Task: estimate the PBEsol result for FeSi-type RuSi [P213] (-3% biaxial strain in the (111) plane).
Answer: lowest optical-branch frequency at the BZ center (negative for an imaginary mode) 167.6 1/cm

Q: What does r2SCAN give for YHf₅N₆ [C2/m]?
A: The N(E_F) including spin-orbit coupling is 0.27 per eV per atom and the cohesive energy per atom with spin-orbit coupling (SOC) is 7.13 eV atom⁻¹.

Task: estimate the r2SCAN result for Y(TeO3)F [P21/m].
Answer: per-atom electron population of the occupied O(2p) states 5.0, VBM-referenced center of mass of the occupied O 2p partial DOS -2.25 eV, per-atom electron population of the occupied F(2p) states 5.6 and VBM-referenced center of mass of the occupied F 2p partial DOS -3.51 eV

Q: What does r2SCAN give for Y₂B₅ [P2₁/c]?
A: The DOS at E_F is 0.18 per eV per atom.

Q: What does r²SCAN shifted to the HSE06 gap give for Mg₁₀TiSnO₈(BO₃)₄ [C2/m]?
A: The energy at which direct absorption first reaches 1 per micrometre is 5.27 eV, the calculated absorption onset relative to the band gap is 0.05 eV, the energy at which direct absorption first reaches 10 per micrometre is 5.63 eV, the direct-transition absorption coefficient α(589 nm) is 0.00 per μm and the theoretical maximum power conversion efficiency of a 0.5 μm thick solar cell from direct absorption is 0.0 %.

Q: What does r2SCAN give for NaMn7O12 [Im-3]?
A: The net spin moment is 1.3 Bohr magnetons per atom.

Task: estimate the r²SCAN+U result for SrMnF₄(0 0 1) [I4₁/a] (2 F termination above SrMn).
Answer: height of occupied surface states above the valence-band maximum (VBM) 0.48 eV and directionally averaged tensile surface stress 0.3 N/m

Q: What does r²SCAN+U shifted to the HSE06 gap give for Ba₄YFe₃O₁₂ [P1̄]?
A: The calculated absorption onset relative to the band gap is 0.02 eV, the energy at which direct absorption first reaches 10 per micrometre is 2.54 eV, the direct-transition absorption coefficient α(589 nm) is 2.5 per μm and the theoretical maximum power conversion efficiency of a 0.5 μm thick solar cell from direct absorption is 26.0 %.

Task: estimate the r²SCAN+rVV10 with HSE06 band edges result for Ibam Ti6Ge5(010) on C2/m As2Te3(100) (remark: this method failed a lab check: a barrier's change between two metals on one substrate).
Answer: n-type barrier height 0.644 eV and p-type barrier height 0.0212 eV

Q: What does PET-OMat-S (machine-learned potential) give for a neutral vacancy on the Sc sublattice (V(Sc)) (site 2 of 3) in Sc₂Se₃ [R3̄] (Sc-rich environment, 40 atoms per supercell)?
A: The formation energy E_f is 6.8 eV.

Task: estimate the r2SCAN result for Ag₆ZnAl₅ [C2/m].
Answer: intraband plasma frequency 7.21 eV, root-mean-square Fermi velocity 10.2 ×10⁵ m/s, product of resistivity and mean free path 10.4 ×10⁻¹⁶ Ω m², smallest principal plasma frequency 6.65 eV, maximum plasma energy ħω_p 7.70 eV and product of resistivity and electron mean free path along the most favourable axis 8.82 ×10⁻¹⁶ Ω m²

Task: estimate the r2SCAN result for Hf3ZnC2 [P63/mmc].
Answer: unscreened intraband plasma energy 3.76 eV, minimum principal-axis bare plasma energy ħω_p,min 2.01 eV, lowest plasmon frequency 16.89 eV, localized surface plasmon resonance quality factor −ε_1/ε_2 at 633 nm 0.17, solar absorptance of an opaque sample 47 % and daylight transmittance of a 10 nm film 44 %